Computed values

Compound, Space group, Method, Wire-grid polarizer extinction ratio at 193 nm [dB], Wire-grid polarizer transmittance at 193 nm [%]
SnIn5Sb3Te, "P1, no. 1", "Meep, on r2SCAN+rVV10 with the gap of HSE06", 10.6, 28
Li2BaGeS4, I-42m, "Meep, on r2SCAN with the gap of HSE06", 45.7, 17